{"formula": "AcCrSbO6", "sg": "Cc", "xc": "r²SCAN+U", "nearest neighbours (Cr–O) [Å]": 1.85, "nearest neighbours (Sb–O) [Å]": 1.97, "nearest neighbours (Ac–O) [Å]": 2.51}
{"formula": "Ag₂CaSiSe₄", "sg": "I222", "xc": "r²SCAN+rVV10 with HSE06 band edges", "p type limit above valence band [eV]": -0.95, "n type limit below conduction band [eV]": 1.24}
{"formula": "B2 CoSi", "case": "+1.6% uniaxial strain along [001], other dimensions held", "xc": "GW (G0W0@PBEsol)", "calculated band gap [eV]": 0.00}
{"formula": "C2H10N2OSe3W", "sg": "P21/c", "xc": "GW (G0W0@r²SCAN)", "calculated band gap [eV]": 3.86}
{"formula": "Ta₃Mo intermetallic", "sg": "Cmcm", "case": "on the lattice of V3Mo", "xc": "HSE06 hybrid DFT", "density of states within about 0.2 eV of the Fermi level [states/eV per atom]": 0.697}
{"formula": "ScZn₃P₃ (scandium zinc phosphide)", "sg": "P6₃/mmc", "case": "electron transport", "xc": "r²SCAN + spin-orbit coupling", "remark": "The undoped crystal's own electrons and holes change the coefficient by 10 μV/K or more up to 10¹⁸ per cm³ at 300 K, up to 10¹⁹ at 600 K and up to 10²⁰ at 900 K, and the second set's often at heavier doping and lower temperature too. Those values, of which some even have their sign reversed, hang on the gap, and on giving electrons and holes the same relaxation time. r2SCAN usually makes a gap too narrow", "Seebeck coefficient at 600 K (doping 1e+19 per cm³) [μV/K]": -246, "Seebeck coefficient at 600 K (doping 1e+20 per cm³) [μV/K]": -309, "Seebeck coefficient at 600 K (doping 1e+21 per cm³) [μV/K]": -119}
{"formula": "ottemannite Sn₂S₃", "xc": "HSE06 + spin-orbit coupling", "undoped Seebeck coefficient with scattering by density of states (600 K) [μV/K]": 174, "undoped Seebeck coefficient with scattering by density of states (900 K) [μV/K]": 114}
{"formula": "SrSn₂Cl₆·5H₂O", "sg": "C2/c", "xc": "r²SCAN+rVV10", "rms displacement at 298 K (Sr, a) [Å]": 0.124, "rms displacement at 298 K (Sr, b) [Å]": 0.131, "rms displacement at 298 K (Sr, c) [Å]": 0.116, "rms displacement at 298 K (Sn, a) [Å]": 0.161, "rms displacement at 298 K (Sn, b) [Å]": 0.148, "rms displacement at 298 K (Sn, c) [Å]": 0.150}
{"formula": "MgHg₂Cd₂Se₅ (magnesium mercury cadmium selenide)", "sg": "I-4m2", "case": "neutral Mg vacancy (V_Mg), Mg-rich", "xc": "r²SCAN+rVV10", "unrelaxed formation energy [eV]": 5.36}
{"formula": "V₃S₂ (vanadium sulfide)", "sg": "I4/mmm", "xc": "r²SCAN+rVV10", "interband ε2 (0.5 eV)": 23, "interband ε2 (0.75 eV)": 31, "interband ε2 (1 eV)": 31, "interband ε2 (1.25 eV)": 24, "interband ε2 (1.5 eV)": 18, "interband ε2 (2 eV)": 14}
{"formula": "C14H14CuN4O8", "sg": "P-1", "case": "(100) surface, ending in H (out of OH) over half a plane of H, half a plane of C, C, half a plane of H, half a plane of H, N, N, half a plane of C, C, C, half a plane of H, H, O (out of OH) and CO", "xc": "r²SCAN+rVV10", "outer atoms move out from slab middle (H) [Å]": -0.18}
{"formula": "AgAsS", "sg": "Pnma", "xc": "r2SCAN meta-GGA", "electrons per atom (filled shells, Ag 4d)": 9.8, "band centre from the valence band top (filled shells, Ag 4d) [eV]": -4.19, "electrons per atom (filled shells, As 4s)": 1.7, "band centre from the valence band top (filled shells, As 4s) [eV]": -11.71, "electrons per atom (filled shells, As 4p)": 3.1, "electrons per atom (filled shells, S 3p)": 4.7}
{"formula": "In₂Sr₆NF", "sg": "I4/mmm", "xc": "r2SCAN meta-GGA", "density [g/cm³]": 4.42, "energy above competing phases [meV/atom]": -11, "cohesive energy [eV/atom]": 3.25, "states at Fermi level [per eV per atom]": 0.35}
{"formula": "NiMn₂O₄ (nickel manganese oxide)", "sg": "P1", "xc": "r²SCAN+U", "energy of formation [eV/atom]": -1.78}
{"formula": "β-Ga₂O₃", "case": "S dopant on an O site adjacent to a Ge dopant on a Ga site (S_O–Ge_Ga)", "xc": "r2SCAN meta-GGA", "binding energy (positive if they attract) (Ge_Ga(+1) + S_O(+2) → Ge_Ga–S_O(+3)) [eV]": -0.97, "binding energy (positive if they attract) (Ge_Ga(+1) + S_O(0) → Ge_Ga–S_O(+1)) [eV]": -0.14}
{"formula": "ZnSb3O8", "sg": "P-421m", "xc": "r2SCAN meta-GGA", "least plasma energy over polarisations [eV]": 1.41, "ratio of the second-greatest to the greatest of the three principal plasma energies": 1, "share of sunlight that a flat surface absorbs [%]": 81, "transmittance of daylight through a film 10 nm thick [%]": 91, "plasmonic quality −ε1/ε2 at 633 nm": 0.00, "reflectance at 633 nm [%]": 9}
{"formula": "Ba₂Hf₃O₈ (barium hafnium oxide)", "sg": "C2/m", "xc": "r²SCAN + spin-orbit coupling", "valence spin splitting [meV]": 0.00, "valence spin splitting coefficient α [eV Å]": 0.00, "conduction spin splitting [meV]": 0.00, "conduction spin splitting coefficient α [eV Å]": 0.00}
{"formula": "Fe₂PaTiO₆ (iron protactinium titanium oxide)", "sg": "P1", "xc": "r²SCAN+U", "magnetisation [T]": 0.096}
{"formula": "Rb₃CuHg₂F₉ (rubidium copper mercury fluoride)", "sg": "C2/m", "xc": "r²SCAN+U", "energy of formation [eV/atom]": -2.25}
{"formula": "VAlB (vanadium aluminum boride)", "sg": "Cmcm", "xc": "r²SCAN + spin-orbit coupling", "magnetic anisotropy constant [MJ/m³]": 0.049, "magnetic anisotropy energy [meV per magnetic atom]": 0.0099, "spin magnetisation [T]": 0.08}
{"formula": "MoK₂OCl₅", "sg": "I4mm", "case": "-3% uniaxial strain along [100]", "xc": "DFT (PBEsol)", "hole mass (harmonic mean over directions) [m_e]": 1.861, "largest spin moment on one atom [μB]": 0.805, "energy relative to the unstrained cell [meV/atom]": 1.705, "uniaxial stress, positive in tension [GPa]": -0.714}
{"formula": "(11-20)-oriented Sr₃Ba₃As₂P₄ surface", "sg": "P-62m", "case": "top layer half a plane of Sr, then 2 Sr, from the bulk band edges", "xc": "r²SCAN+rVV10", "surface ionization energy [eV]": 2.38}
{"formula": "Ca3IrN3", "sg": "Cmcm", "xc": "r2SCAN meta-GGA", "mean on site force constant (Ca) [N/m]": 114, "mean on site force constant (Ir) [N/m]": 399, "mean on site force constant (N) [N/m]": 177}
{"formula": "Zr4NiSi4", "sg": "C2/m", "xc": "r2SCAN meta-GGA", "volume [Å³/atom]": 16.7}
{"formula": "InTlP₂Se₆", "sg": "P-1", "xc": "r²SCAN+rVV10", "distance to the next valence band [eV]": 0.06}
{"formula": "Ti₅Ge₄ (titanium germanide)", "sg": "Pnma", "case": "at 300 K", "xc": "r2SCAN meta-GGA", "remark": "metallic, and in good metals electrons carry most of the heat; the lattice part leaves out scattering by electrons, so may be too high", "electronic thermal conductivity by Wiedemann Franz at 300 K (PBEsol) [W/(m K)]": 6.9, "lattice thermal conductivity [W/(m K)]": 5.3, "isotopically pure lattice thermal conductivity [W/(m K)]": 5.5, "lattice thermal conductivity in 100 nm grains [W/(m K)]": 3.6, "lattice thermal diffusivity [mm²/s]": 2.2, "isochoric heat capacity [MJ/(m³ K)]": 2.36, "heat capacity weighted anharmonic linewidth percent of frequency": 0.57}
{"formula": "AuAgIn intermetallic", "sg": "I4mm", "case": "(110) face, 6.7 Å film", "xc": "DFT-LDA", "work function [eV]": 4.45}
{"formula": "C17H14CuN5S", "sg": "P-1", "xc": "r²SCAN+rVV10", "mean electron mass [m_e]": 3.90}
{"formula": "NpNa₂O₂Br₄", "sg": "C2/m", "xc": "HSE06 hybrid DFT", "sizes of the largest moments within atomic spheres (Np) [μB]": 0.81}
{"formula": "Sr3MgN", "sg": "Pm-3m", "xc": "DFT (PBEsol)", "lowest optical phonon at the zone centre (negative if imaginary) [cm⁻¹]": 88.81, "electron-phonon coupling constant λ": 0.251, "electrons' mean free path at 300 K [nm]": 6.711}
{"formula": "(11-20)-oriented ordered Mg₀.₅Cd₀.₅S surface", "sg": "R3m", "case": "8.1 Å film", "xc": "DFT (PBEsol)", "surface ionization energy [eV]": 6.19}
{"formula": "Mg₃₀FeNbO₃₂ (magnesium iron niobium oxide)", "sg": "P4/mmm", "xc": "HSE06 hybrid DFT", "calculated band gap [eV]": 2.13}